Calculated properties

formula & symmetry & case & functional & remark & result \\
\hline
melt-quenched amorphous (HfO₂)₀.₄₈₄(ZrO₂)₀.₄₁₈(Y₂O₃)₀.₀₉₉ & - & - & r2SCAN+rVV10 & a learned potential made the glass; this method failed its lab check; its conductivities tend to be low & Allen-Feldman thermal conductivity (100 K) 0.437 W/(m K); Allen-Feldman thermal conductivity (150 K) 0.618 W/(m K); Allen-Feldman thermal conductivity (200 K) 0.749 W/(m K); Allen-Feldman thermal conductivity (250 K) 0.841 W/(m K); Allen-Feldman thermal conductivity (400 K) 0.984 W/(m K); Allen-Feldman thermal conductivity (500 K) 1.03 W/(m K) \\
AlV₃O₉ & C2/c & substitutional manganese on the vanadium site (Mn_V), 4e (0, 0.49, 0.25) & DFT-HSE06 & further charges may be stable & transition level above valence band (+1/0) 0.77 eV; transition level below conduction band (+1/0) 3.13 eV; transition level above valence band (0/-1) 2.38 eV; transition level below conduction band (0/-1) 1.52 eV \\
(110) ZrAu surface & P4/nmm & 12.4 Å thick film & r2SCAN+SOC & doubtful: it includes the strain energy of another functional's geometry & surface energy 1.52 J/m² \\
NbRh & P4/mmm & - & DFT-r2SCAN & - & density 10.40 g/cm³; energy above competing phases 0 meV/atom; cohesive energy 6.39 eV/atom; states at Fermi level 0.79 per eV per atom \\
ThOsH6 & R-3m & - & DFT-r2SCAN & - & lowest optical phonon at the zone centre (negative if imaginary) 62.59 cm⁻¹; mean electronic relative permittivity 8.197; long-wavelength refractive index (mean over directions) 2.863; birefringence (extraordinary less ordinary index) 0.091 \\
(100) Bi₁₀O₁₂(SeO₄)₃ surface & C2 & O termination above Bi, from the bulk band edges & DFT-r2SCAN & - & surface electron affinity 3.60 eV \\
MgB₂ (101̄1) (P6/mmm)/BN (0001) (P6₃/mmc) interface & - & - & r2SCAN+rVV10 & - & shortest distance across 3.18 Å; interface dipole 0.57 eV \\
TlNCl & Immm & - & DFT-HSE06 & - & theoretical band gap 4.05 eV \\
MgCd2ZnSe4 & P3m1 & - & DFT-PBEsol & doubtful & mean electronic relative permittivity 6.815; mean lattice thermal conductivity at 300 K 4.744 W/(m K); lattice thermal conductivity across the c axis at 300 K 5.176 W/(m K); lattice thermal conductivity along the c axis at 300 K 3.880 W/(m K); mean lattice thermal conductivity at 300 K with a single isotope of each element 4.864 W/(m K); long-wavelength refractive index (mean over directions) 2.611 \\
Pd₂HfGe & Cmcm & - & DFT-r2SCAN & - & states at Fermi level with spin-orbit coupling 0.57 per eV per atom \\
CaMgSi & Pnma & silicon vacancy (V_Si), at the chemical potential limit most favorable to the defect & r2SCAN with HSE06 band edges & further charges may be stable & formation energy with Fermi level at valence band top (charge +2) 1.11 eV; formation energy with Fermi level at valence band top (charge +1) 1.35 eV; formation energy with Fermi level at valence band top (charge 0) 1.63 eV \\
(010) ordered Sr₀.₅Ca₀.₅MnO₃ surface & Pmc2₁ & 2 O termination above O & r2SCAN+U & - & surface energy 1.33 J/m² \\